Computed values

Calculations on Pu2Br2Cl3 (C2/m, no. 12) with r²SCAN+rVV10 yield a valence-band effective DOS at 300 K of 1.5e+21 cm^-3, an E(VB) − E(VB−1) in the spin channel of the valence-band maximum of 0.00 eV and an absolute VBM↑–VBM↓ separation of 2.83 eV. With r²SCAN+rVV10 with HSE06 band edges, we obtain for Fm-3m PbTe(110) on F-43m BeSe(110), fit 2 a valence band offset of PbTe with respect to BeSe of 1.16 eV and a conduction band offset of PbTe with respect to BeSe of -1.80 eV. Calculations on GdY2SbO7 (Cmcm, no. 63) with DFT (r2SCAN) yield a magnetic moment of 0.0 Bohr magnetons per atom. Calculations on CaAuP (P63/mmc, no. 194) with r²SCAN+SOC (remark: The undoped crystal's own electrons and holes change the coefficient by 10 μV/K or more up to 10²⁰ per cm³ at 300 K, up to 10²⁰ at 600 K and up to 10²⁰ at 900 K, and the second set's often at heavier doping and lower temperature too. Those values, of which some even have their sign reversed, hang on the overlap, and on giving electrons and holes the same relaxation time. r2SCAN can close a real gap) yield a ni at 300 K of 5.3e+19 cm^-3, a ni at 600 K of 9.9e+19 cm^-3 and a ni at 900 K of 1.6e+20 cm^-3. With DFT-PBEsol, we obtain for Be2Ga2Al4O11 (C2/c) an E_form of -2.7 eV per atom. Calculations on Ge2S3Br2 (P-1, no. 2) with r²SCAN+rVV10 yield an energy above the convex hull of 0.0 meV per atom, an atomization energy per atom of 3.40 eV per atom and a ρ of 3.45 g/cm3. Experiment gives Ge2S3Br2 (P-1) a density of 3.36 g/cm³ (triclinic, calculated from X-ray cell). Calculations on a defect pair of a lanthanum atom occupying a zirconium lattice site and an yttrium atom occupying a hafnium lattice site in HfZrO4 (Pc, no. 7) (ordered alloy) with hybrid DFT (HSE06) yield a total magnetization for charge state q = 0 of 0 Bohr magnetons and a total magnetization for charge state q = -2 of 0 Bohr magnetons. With r²SCAN shifted to the HSE06 gap, we obtain for InBF4 (Pnma) a refractive index n (λ → ∞) of 1.61, an optical permittivity ε_opt of 2.58, an index of refraction n for 589 nm light of 1.64, a long-wavelength refractive-index anisotropy of 0.007, a double refraction for 589 nm light of 0.010 and a V-number of 27. With r²SCAN+rVV10 with HSE06 band edges, we obtain for Pnma TaVO5(100) on Fm-3m MnS(100) a valence band offset of TaVO5 with respect to MnS of -3.10 eV and a conduction band offset of TaVO5 with respect to MnS of -2.42 eV. With DFT (r2SCAN), we obtain for orthorhombic BaNi2P4 a ρλ along the worst axis of 29.3 ×10⁻¹⁶ Ω m². Calculations on MgZn7O8 (P3m1) with DFT-PBEsol yield a cell volume per atom of 12 Å3/atom. Calculations on Cu2V7S12 (P-1, no. 2) with DFT (r2SCAN) yield a cell volume per atom of 17 Å3/atom. Calculations on amorphous Co75B20Ta5 with DFT (r2SCAN) (remark: a learned potential made the glass) yield a mass density of 9.16 g/cm3. With hybrid DFT (HSE06), we obtain for In2PTe (P-3m1, no. 164) a computed energy band gap of 1.2 eV. Calculations on La2Cu3AuSn4 (P-4m2, no. 115) with DFT (r2SCAN) yield a cell volume per atom of 22 Å3/atom. Calculations on KSn (I41/acd) with DFT (r2SCAN) yield a ratio of bulk to shear moduli (K/G) of 1.58, a speed of longitudinal sound waves of 2.80 km s⁻¹, a shear sound velocity of 1.64 km s⁻¹, an average acoustic velocity of 1.82 km s⁻¹, a θ_Debye of 161 K and a minimum lattice thermal conductivity κ_min of 0.30 W/(m K). With DFT (r2SCAN), we obtain for YSc3Ir2 (Pmc21, no. 26) a plasma energy ħω_p of 1.90 eV, a Fermi velocity vF (rms) of 1.73 ×10⁵ m/s, a ρ0 × λ of 26.1 ×10⁻¹⁶ Ω m², a lowest plasma frequency ωp of 1.84 eV, an ωp,max of 2.02 eV and a ρλ product along the best axis of 23.7 ×10⁻¹⁶ Ω m². With r²SCAN+rVV10, we obtain for a Pd (110)/InSb (110) stack (remark: this method failed a lab check: work of separation) an interfacial work of separation of 3.09 J/m². With TM, we obtain for Ti2VZn (P4/mmm, no. 123) a density of states within about 0.2 eV of the Fermi energy of 1.431 states/eV per atom and a Fermi velocity averaged over the Fermi surface of 2.375 10⁵ m/s. Calculations on cadmoselite (CdSe) (external pressure of 6 GPa) with DFT-PBEsol yield a lowest zone-centre optic mode frequency (negative when imaginary) of 18.63 1/cm. With DFT (r2SCAN), we obtain for Ti3GeO8 (C222, no. 21) a cell volume per atom of 11 Å3/atom. Calculations on TaCrAl (Amm2, no. 38) with DFT (r2SCAN) yield a shear modulus G of 104 GPa, an elastic modulus (E) of 260 GPa, a negative ratio of transverse to axial strain of 0.25, a ρ of 9.76 g/cm3, a bulk modulus of 172 GPa and an elastic anisotropy index Aᵁ of 0.22. Calculations on Mg2VI6 (P-31m, no. 162) with r²SCAN+U+rVV10 shifted to the HSE06 gap yield an E_onset (direct absorption, α = 1/μm) of 4.16 eV, a computed absorption onset energy minus bandgap of 0.20 eV, an E_onset (direct absorption, α = 10/μm) of 4.87 eV, a direct absorption coefficient at 589 nm of 0.00 per μm and a maximum theoretical PV efficiency for a 0.5-micrometer-thick absorber (direct absorption only) of 0.0 %. With DFT (r2SCAN), we obtain for a-CuTaZr (atomic ratio Cu:Ta:Zr = 57:37:6) (remark: a learned potential made the glass; the alloy has partly unmixed) a vibrational specific heat (harmonic, T = 100 K) of 0.158 J g⁻¹ K⁻¹, a vibrational specific heat (harmonic, T = 150 K) of 0.191 J g⁻¹ K⁻¹, a vibrational specific heat (harmonic, T = 200 K) of 0.206 J g⁻¹ K⁻¹, a vibrational specific heat (harmonic, T = 250 K) of 0.214 J g⁻¹ K⁻¹, a vibrational specific heat (harmonic, T = 300 K) of 0.219 J g⁻¹ K⁻¹ and a vibrational specific heat (harmonic, T = 400 K) of 0.223 J g⁻¹ K⁻¹. Calculations on CaCu4Al (Cmmm, no. 65) with DFT (r2SCAN) yield a Ca 3d projected DOS at the Fermi level (states/eV per Ca atom) of 0.49, a Cu 3d projected DOS at the Fermi level (states/eV per Cu atom) of 0.12 and an Al 3p projected DOS at the Fermi level (states/eV per Al atom) of 0.83. Calculations on LiBiF6 (R-3, no. 148) with DFT (r2SCAN) yield an energy above the convex hull of 0.0 meV per atom, an atomization energy per atom of 3.50 eV per atom, a ρ of 5.18 g/cm3 and an E_form (SOC) of -2.290 eV per atom. Calculations on Ta4Nb4Pt (I4/mmm, no. 139) with DFT (r2SCAN) yield a ρλ along the worst axis of 12.7 ×10⁻¹⁶ Ω m². Calculations on ZrIrCoAl (F-43m, no. 216) with DFT-PBEsol yield a Debye temperature from elastic constants of 369.1 K. With hybrid DFT (HSE06), we obtain for a defect pair of a carbon atom occupying a silicon lattice site and a copper interstitial in low quartz (SiO2) (remark: the host may rearrange around C_Si–Cu_i(-1); C_Si–Cu_i can rearrange into a lower defect) an acceptor ionization energy (-/0) of 5.20 eV and a (-/0) charge transition level below the CBM of 2.59 eV. Calculations on RbMgCl3·6H2O (C2/c) with DFT (r2SCAN) yield an electron effective mass for density of states calculations of 0.47 m_0, an electron effective density of states (Nc) at 300 K of 8.2e+18 cm^-3, an energy separation between the two lowest conduction bands of 0.90 eV, an effective mass (holes) of 11 m_0, a density-of-states mass md* for holes of 13 m_0 and a valence-band effective DOS at 300 K of 1.2e+21 cm^-3. Calculations on perovskite YRuO3 with DFT (r2SCAN) yield a magnetic moment of 0.0 Bohr magnetons per atom. Calculations on Ta3AlN (Cmcm, no. 63) with DFT (r2SCAN) yield an ε″ (interband, 0.5 eV) of 46, an ε″ (interband, 0.75 eV) of 37, an ε″ (interband, 1 eV) of 26, an ε″ (interband, 1.25 eV) of 27, an ε″ (interband, 1.5 eV) of 27 and an ε″ (interband, 2 eV) of 24.